Computed values

formula	symmetry	functional	result
HfTa	Cmmm	MS2	unit-cell volume (4 atoms) 76.60 Å³; volume per atom 19.15 Å³
orthorhombic LaGaO3	Pnma	MACE-MPA-0 (machine-learned potential)	unit-cell volume 243.9 Å³; number of formula units Z 4; volume per atom 12.19 Å³